- film of rhombohedral RbTbS$_2$ (0001) on cubic InP (111)A, fit 3: r2SCAN+rVV10 W$_{sep}$ 0.325 J/m2, minimum atom–atom distance between film and substrate 3.42 angstrom, interface dipole potential step ΔV -1.58 eV
- film of hexagonal C (0001) on body-centered tetragonal In (101): r2SCAN+rVV10 W$_{sep}$ 0.35 J/m2, minimum atom–atom distance between film and substrate 3.62 angstrom, Φ(C) − Φ(In) 0.23 eV
- film of enargite-type Cu$_3$PSe$_4$ (010) on β-FeSi$_2$ (110): r2SCAN+rVV10 W$_{sep}$ 1.37 J/m2, minimum atom–atom distance between film and substrate 2.34 angstrom, interface dipole potential step ΔV -0.28 eV
- Pm-3n V3Sb(100) on P63/mmc Hf(10-10): r2SCAN+rVV10 W$_{sep}$ 4.17 J/m2, minimum atom–atom distance between film and substrate 2.51 angstrom, Φ(V$_3$Sb) − Φ(Hf) -0.260 eV
- R-3m KNdS2(0001) on R-3c Al2O3(0001): r2SCAN+rVV10 W$_{sep}$ 0.716 J/m2, minimum atom–atom distance between film and substrate 2.49 angstrom, interface dipole potential step ΔV -2.29 eV
- film of cubic VN (100) on cubic ZrRu (100): r2SCAN+rVV10 W$_{sep}$ 3.42 J/m2, minimum atom–atom distance between film and substrate 2.21 angstrom, Φ(VN) − Φ(ZrRu) -0.50 eV
- R-3m LaSb5O12(10-14) on Fm-3m NaBr(110): r2SCAN+rVV10 W$_{sep}$ 0.601 J/m2, minimum atom–atom distance between film and substrate 2.23 angstrom
- film of fluorite CaF$_2$ (111) on zircon-type ZrSiO$_4$ (100): r2SCAN+rVV10 W$_{sep}$ 1.21 J/m2, minimum atom–atom distance between film and substrate 2.03 angstrom, interface dipole potential step ΔV -0.80 eV